{"formula": "Nb6MoPd", "sg": "Pmmm", "xc": "PBEsol", "unit cell volume [Å³]": 134.9, "number of atoms in the cell": 8}